| crystal | space group | system | theory | remark | result |
|---|---|---|---|---|---|
| monoclinic Ac5Rh2 | C2/c, monoclinic | - | r2SCAN | - | magnetic moment per atom 0.0 μB per atom |
| monoclinic indium sesquiselenide (In2Se3) | Cc, monoclinic | Se vacancy (V_{Se}), site 4a at 0.12 0.42 0.35, in the growth that favours it most | r²SCAN+rVV10 with HSE06 band edges | - | formation energy with the Fermi level at midgap 0.55 eV |
| hexagonal PrCl2F | P6_3/mmc, hexagonal | - | r2SCAN | - | hole Fröhlich mass 1.5 m₀; Fröhlich-model mass m* of conduction electrons 1.5 m₀ |
| monoclinic C6Cl4BrNO | P2_1, monoclinic | - | LDA | - | formation energy from the elements -0.1 eV/atom |
| orthorhombic AuSnSb2 | Cmmm, orthorhombic | - | r²SCAN+rVV10 | - | mean Bader basin volume V_Bader of Au 24.7 Å3; mean Bader basin volume V_Bader of Sn 24.8 Å3; mean Bader basin volume V_Bader of Sb 26.1 Å3 |
| orthorhombic LiB13C2 | Imma, orthorhombic | - | r²SCAN with HSE06 band edges | - | p-type Fermi-level pinning energy relative to the valence band maximum -0.26 eV; n-type doping limit (E_CBM − E_F) 1.53 eV |
| cubic CaZn2La | Fm-3m, cubic | - | BLYP | - | electronic density of states near the Fermi level (within about 0.2 eV) 0.775 states/eV per atom |
| rhombohedral Ca2AgN | R3m, rhombohedral | - | r2SCAN | - | reflectivity at 450 nm 41 %; reflectivity at 550 nm 41 %; reflectivity at 633 nm 45 %; reflectivity at 650 nm 46 % |
| hexagonal W3Te2Se4 | P-6m2, hexagonal | Se-site N (N_{Se}), site 2g at 0 0 0.41, in the growth that favours it most | r²SCAN+rVV10 with HSE06 band edges | - | formation energy with the Fermi level at midgap 1.22 eV |
| GeB2S4 | Cccm | - | r2SCAN | - | energy separation between the two highest valence bands 0.61 eV |
| tetragonal CaNi2Si2 | P4/nmm, tetragonal | - | r2SCAN | - | Ca 3d partial density of states at the Fermi level per eV per Ca atom 0.37; Ni 3d partial density of states at the Fermi level per eV per Ni atom 0.51; Si 3p partial density of states at the Fermi level per eV per Si atom 0.39 |
| rhombohedral Ca4Pt3Ag | R-3m, rhombohedral | - | r2SCAN | - | unit-cell edge length a 4.966 angstrom; c-axis length 24.35 angstrom; density 8.175 g/cm3; average nearest-neighbor distance 2.989 angstrom; minimum atomic pair distance r_min 2.948 angstrom |
| tetragonal CaCuGa2Ge | I4mm, tetragonal | - | PBEsol | - | bulk resistivity at room temperature 11 μΩ cm |
| LaCoGeSi | P21/m | - | r2SCAN | - | La 5d partial density of states at the Fermi level per eV per La atom 0.43; La 4f partial density of states at the Fermi level per eV per La atom 0.081; Co 3d partial density of states at the Fermi level per eV per Co atom 0.68; Ge 4s partial density of states at the Fermi level per eV per Ge atom 0.037; Ge 4p partial density of states at the Fermi level per eV per Ge atom 0.21; Si 3p partial density of states at the Fermi level per eV per Si atom 0.23 |
| AgCd2InS4 | Pmn21 | temperature: 600, bands: hse06, carriers: holes, doping: 19 | AMSET without the carriers' screening of phonons (r²SCAN's bands fitted to HSE06's, with spin-orbit coupling) | - | μ_h (AMSET, 600 K) 5 cm2/V·s; μ_h (AMSET, 600 K, second-best axis) 5 cm2/V·s; Fröhlich scattering fraction for holes in the impurity-free crystal at 600 K 91 %; 1/τ_POP (holes, pure crystal, 600 K) 236.0 per ps; μ_h (p = 10¹⁹ cm⁻³, 600 K, AMSET) 4 cm2/V·s; AMSET-predicted p-type electrical conductivity at a carrier density of 10¹⁹ cm⁻³ and T = 600 K 7 S/cm |
| PtVO4 | I41md | - | r²SCAN and HSE06 | - | electronic contribution to the dielectric constant 8.09; vibrational part of the static dielectric constant 17.4; index of refraction 2.84; birefringence Δn 0.220; sub-gap reflectivity R 0.230; electronic part of the polarisability (α_el) 10.4 Å³ per formula unit |
| monoclinic platinic sulfate (Pt(SO4)2) | C2/m, monoclinic | negative charge carriers (e⁻) | HSE06 + spin-orbit coupling | - | thermopower at 300 K for a doping level of 1e+18 cm⁻³ -636 uV/K; thermopower at 300 K for a doping level of 1e+19 cm⁻³ -439 uV/K; thermopower at 300 K for a doping level of 1e+20 cm⁻³ -248 uV/K; thermopower at 300 K for a doping level of 1e+21 cm⁻³ -97 uV/K |
| orthorhombic Nb12InSn3 | Pmmm, orthorhombic | (2 1 2)-oriented surface | PBEsol | - | E_surf 2.1 J/m^2 |
| KCu2NbS4 | Ama2 | holes | HSE06 + spin-orbit coupling | - | maximum S²σ/τ at 300 K 13 ×10¹⁰ W/(m K² s); maximum S²σ/τ at 600 K 28 ×10¹⁰ W/(m K² s); maximum S²σ/τ at 900 K 36 ×10¹⁰ W/(m K² s) |
| crystalline Ni3Ta on amorphous Al2O3 | - | - | r2SCAN | a learned potential made the glass; this method failed its lab check | effective work function 4.273 eV |
| trigonal Na3ReO5 | P3_121, trigonal | - | r2SCAN | - | highest linear electro-optical (Pockels) coefficient 1.23 pm/V; (n³r)_max 6.40 pm/V; maximum electro-optic figure of merit n³r/ε (ε along the field) 0.71 pm/V |
| cubic LaPtAuIn | F-43m, cubic | - | r2SCAN | - | wavelength at the reflectance minimum 480 nm; reflectivity at the dip wavelength 31 % |
| NbWTi4Si2C8 | Pm | - | optB88-vdW | - | calculated E_g 0.0 eV |
| Z-phase CrTaN | - | - | r2SCAN | - | magnetic moment per atom 0.0 μB per atom |